Task: estimate the r²SCAN result for CoHfGe2 (space group P4/nmm).
Answer: formation energy per atom -0.43 eV per atom

Task: estimate the r2SCAN+rVV10 result for Cs2La6N2Te7 (space group C2/m).
Answer: energy above the hull (EAH) 39 meV per atom, cohesive energy per atom 4.99 eV per atom, calculated density 5.29 g cm⁻³ and ΔE_f with SOC -1.805 eV per atom

Q: What does r²SCAN give for InCu2Sc2 (space group P42/mnm)?
A: The real part of the relative permittivity at 633 nm is -2.2 and the ε_2 at 633 nm is 18.

Task: estimate the r²SCAN result for BaSr2AgCdS3F3 (space group P-4m2).
Answer: net spin moment 0.00 μB/atom

Q: What does r²SCAN give for neutral interstitial argon in Cu3SrO4 (space group P4/mmm) (32-atom host supercell)?
A: The maximum host-atom displacement is 0.701 Å.

Q: What does r2SCAN+U give for TiNi2O4 (space group Fd-3m)?
A: The computed minimum direct band gap is 3.61 eV.

Task: estimate the PBEsol result for the (11-20) surface plane of Co5Ir2 (space group R-3m) (film 3.9 angstroms in thickness).
Answer: net spin moment 1.33 μB/atom

Task: estimate the r²SCAN result for La2PtCu3Sn4 (space group P-4m2).
Answer: spectral extent of optical hyperbolicity 0.00 eV and mean ε2 over 800–2500 nm (interband only, no Drude term) 30

Q: What does r2SCAN with HSE06 band edges give for the GaAs(001)/YGa6 interface (remark: this method failed its lab check)?
A: The n-type Schottky barrier is 0.24 eV and the p-type Schottky barrier is 0.98 eV.

Q: What does r2SCAN+rVV10 give for Sb(0001)/BaF2(111) (remark: this method failed a lab check: a work of adhesion's change between two substrates)?
A: The interfacial cleavage energy is 0.21 J m-2, the W_adh (upper limit 2 × metal surface energy) is 0.21 J m-2 and the contact angle (CA) is 107 deg.

Q: What does r²SCAN give for Zn2Ir3Ti2 (space group C2/m)?
A: The bare conduction-electron plasma energy E_p is 3.62 eV, the smallest principal value of unscreened ħω_p is 3.41 eV, the lowest plasmon energy is 12.96 eV, the solar absorptance of an opaque sample is 47 %, the visible light transmittance of a 10 nm film is 19 % and the spectral extent of optical hyperbolicity is 0.00 eV.

Task: estimate the r2SCAN+U+rVV10 result for V3OF11 (space group P21).
Answer: intralayer electron effective mass 13 m_e, density of states effective mass for electrons 17 m_e, conduction band effective density of states N_c at 300 K 1.8e+21 cm⁻³, energy of the next same-spin conduction band above the lowest conduction band 0.02 eV, hole effective mass m_p* 8.3 m_e and in-plane hole effective mass 5.5 m_e